Compound, Space group, Theory, Theoretical density [g/cm³], E_hull (compound itself excluded from the hull) [meV per atom]
CuSiO3, "P2_1/m, no. 11", r²SCAN+U, 3.76, 48